Calculated properties

BaInSb (space group Cmc21) by rev-vdW-DF2 → volume of the conventional unit cell 464.2 Å³, number of formula units Z 4
tetragonal LiNaMoO4 (space group I-4, tetragonal) by r2SCAN+D3(BJ) → cell volume V (14 atoms) 218.6 Å³